First-principles data

Formula; System; Method; Mean Fermi velocity [10⁵ m/s]; Energy relative to the unstrained cell [meV/atom]; Mean in-plane stress, positive in tension [GPa]
L12 VRh₃; (001)-plane biaxial strain: +1.6%, cell clamped out of plane; r²SCAN+rVV10; 4.929; 13.21; 9.598